r2SCAN+SOC gives Mo2Ta3W4 (space group P-3m1) a conventional cell volume (Z = 1) of 147.8 Å³. r2SCAN+U predicts that Ba2MnUO6 (space group Fm-3m) has a conventional cell volume (40 atoms) of 610.8 Å³ and a volume per atom of 15.27 Å³. r²SCAN predicts that LuNiGa (space group Pnma) has a conventional cell volume (12 atoms) of 201.4 Å³ and a volume per atom of 16.78 Å³. rev-vdW-DF2 gives AlCuSe2 (space group Amm2) a conventional cell volume (Z = 2) of 163.1 Å³. OFR2 predicts that AgInNi2 (space group P4/mmm) has a conventional cell volume of 56.36 Å³, a number of formula units Z of 1 and a volume per atom of 14.09 Å³. GGA-PBE predicts that HfO6SnZr (space group P3m1) has a conventional cell volume of 100.2 Å³ and a number of formula units Z of 1. r2SCAN+rVV10 predicts that Hf3S2SeTe3 (space group R3) has a conventional cell volume (hexagonal axes) of 731.7 Å³ and a number of formula units Z of 3. r²SCAN gives Al3C7Hf4Ti (space group P3m1) a conventional cell volume of 176.7 Å³ and a number of atoms in the cell of 15. HSE predicts that ZnGeN2 (space group I-42d) has a conventional cell volume (16 atoms) of 181.4 Å³. r2SCAN+rVV10 predicts that C30H16N4 (space group P-1) has a conventional cell volume of 492.0 Å³ and a number of atoms in the cell of 50. r²SCAN gives ZrBe (space group Cmcm) a conventional cell volume of 129.8 Å³ and a number of formula units Z of 4. PET-OMAD-S (machine-learned potential) gives MnP-type WP (space group Pnma) a conventional cell volume (8 atoms) of 114.4 Å³ and a volume per atom of 14.30 Å³. r2SCAN+rVV10 gives rock-salt NZr (space group Fm-3m) a conventional cell volume of 95.92 Å³ and a number of formula units Z of 4. r2SCAN+rVV10 gives CaGe3O9Ti (space group P-6c2) a conventional cell volume (28 atoms) of 378.8 Å³ and a volume per atom of 13.53 Å³. GGA-PBEsol predicts that BiLa6Se12 (space group R-3) has a conventional cell volume (hexagonal axes, 57 atoms) of 1719 Å³. HISS gives AlAs2Ga3NSb (space group Pm) a conventional cell volume of 161.6 Å³ and a number of formula units Z of 1. r²SCAN gives Pt7Rh5 (space group P-1) a conventional cell volume of 176.6 Å³ and a number of formula units Z of 1. vdW-DF2 predicts that In3P2Sb (space group I4/mmm) has a conventional cell volume (12 atoms) of 334.6 Å³. r²SCAN predicts that La2O4Si (space group P21) has a conventional cell volume of 927.9 Å³ and a number of atoms in the cell of 56. PET-MAD-S 1.6 (machine-learned potential) predicts that K2ClI (space group R-3m) has a conventional cell volume (hexagonal axes, 12 atoms) of 445.1 Å³ and a volume per atom of 37.09 Å³. GGA-PBEsol predicts that Ga3O6Sc (space group R3) has a conventional cell volume (hexagonal axes) of 309.8 Å³ and a number of atoms in the cell of 30. r²SCAN predicts that bcc Fe (space group Im-3m) has a conventional cell volume (2 atoms) of 23.56 Å³ and a volume per atom of 11.78 Å³. HSE predicts that Hf9Zr5Ge2O32 (space group P-42m) has a conventional cell volume of 524.2 Å³, a number of formula units Z of 1 and a volume per atom of 10.92 Å³. GGA-PBEsol gives Al2InN7Sb4 (space group R3m) a conventional cell volume (hexagonal axes, 42 atoms) of 644.0 Å³ and a volume per atom of 15.33 Å³.